Calculated properties

the RPA on the spins' coupling (on r2SCAN+U's orbitals) predicts that MnCr2O8 (P-3) (remark: too small to rank the orders) has a RPA ferromagnetic stabilization energy of 0.0 meV per magnetic atom.